Formula & Space group & Theory & Young's modulus in HSE06 [GPa] & Shear modulus [GPa] & Bulk modulus [GPa] & Shear modulus of the softest plane and direction [GPa] & Ratio of bulk to shear modulus \\
\hline
Cd6MnO8 & Fm-3m & HSE06 & 136 & 50.8 & 138 & 47.7 & 2.72 \\